Simulation summary

Within r2SCAN, Hf2CoCuSn2 in P3m1 is found to have a conventional cell volume of 109.4 Å³ and a number of formula units Z of 1. Within r2SCAN, Zr8ON2 in C2/m is found to have a unit cell volume of 385.9 Å³, a number of formula units Z of 2 and a volume per atom of 17.54 Å³. Within r2SCAN, Cd2SnGeP4 in I-4 is found to have a unit cell volume of 383.5 Å³ and a number of formula units Z of 2. Mg2MnTaO6 in P1 was studied in r2SCAN+U, where its cell volume (Z = 1) equals 106.1 Å³. Sn2MoO6 in Cc was studied in r2SCAN+U, where its conventional cell volume equals 860.4 Å³ and its number of formula units Z equals 8. PbTi2O6 in Pbcn was studied in HSE06, where its unit cell volume (36 atoms) equals 400.3 Å³ and its volume per atom equals 11.12 Å³. Within r2SCAN+U, VSbO4 in I41md is found to have a unit cell volume (Z = 4) of 265.0 Å³. Mg3Zn4Te7 in Cm was studied in HSE06, where its volume of the unit cell equals 868.2 Å³ and its number of atoms in the cell equals 28. Within EAM (force field), CoPtNi in P4/nmm is found to have a cell volume (Z = 2) of 72.13 Å³ and a volume per atom of 12.02 Å³. Within PBE, ordered Sn0.4Ge0.6Te in C2/m is found to have a unit cell volume (20 atoms) of 584.3 Å³. Zn2HgSe2Te in Cm was studied in LDA+U, where its unit-cell volume (12 atoms) equals 300.7 Å³. SnO2 in C2 was studied in MACE-MPA-0 (machine-learned potential), where its cell volume equals 665.1 Å³ and its number of atoms in the cell equals 24. CaNb3O6 in P-62m was studied in r2SCAN, where its unit cell volume equals 132.8 Å³, its number of formula units Z equals 1 and its volume per atom equals 13.28 Å³. W2MnB2 in P4/mbm was studied in PBEsol, where its cell volume (Z = 2) equals 104.1 Å³ and its volume per atom equals 10.41 Å³. Within r2SCAN, Nb4GeC2S in P-6m2 is found to have a volume of the conventional unit cell of 112.6 Å³ and a number of formula units Z of 1. SnZrI4Cl2 in P-1 was studied in CAM-B3LYP, where its volume of the unit cell equals 323.9 Å³ and its number of formula units Z equals 1.